Computed values

La3Hg3Bi4 (I-43d) was studied in PBEsol, where its unit cell volume (Z = 4) equals 1179 Å³ and its volume per atom equals 29.47 Å³.
InGaO3 (R3c) was studied in PW91, where its unit cell volume (hexagonal axes) equals 349.1 Å³ and its number of atoms in the cell equals 30.
Cu<sub>2</sub>KRbF<sub>6</sub> (I422) was studied in r2SCAN, where its unit cell volume (20 atoms) equals 274.6 Å³.
Within r2SCAN, BaAgCuZn (R3m) is found to have a unit cell volume (hexagonal axes, Z = 3) of 292.8 Å³.
TlLiRb<sub>2</sub>I<sub>4</sub> (P2/m) was studied in SevenNet-0+D3(BJ) (machine-learned potential), where its unit cell volume (8 atoms) equals 330.3 Å³.
IrO2 (P42/mnm) was studied in rev-vdW-DF2, where its unit cell volume equals 64.17 Å³, its number of atoms in the cell equals 6 and its volume per atom equals 10.70 Å³.
Within r2SCAN, In<sub>5</sub>Ni<sub>2</sub>Nb<sub>4</sub> (P2/m) is found to have a unit cell volume of 201.0 Å³, a number of atoms in the cell of 11 and a volume per atom of 18.27 Å³.
SnGeSi<sub>6</sub> (R3m) was studied in PBE, where its unit cell volume (hexagonal axes, 24 atoms) equals 539.1 Å³.
Within r2SCAN, Y<sub>2</sub>SrO<sub>4</sub> (Cmcm) is found to have a unit cell volume (28 atoms) of 416.1 Å³.
C<sub>13</sub>H<sub>14</sub>FNO<sub>6</sub> (P-1) was studied in r²SCAN+rVV10, where its unit cell volume (70 atoms) equals 638.4 Å³ and its volume per atom equals 9.120 Å³.
Hg<sub>3</sub>SiS<sub>2</sub>F<sub>6</sub> (P-3m1) was studied in r²SCAN+rVV10, where its unit cell volume (Z = 1) equals 203.5 Å³ and its volume per atom equals 16.96 Å³.
Within r²SCAN+D3(BJ), ZrPtS3Te (P3m1) is found to have a unit cell volume (6 atoms) of 137.0 Å³.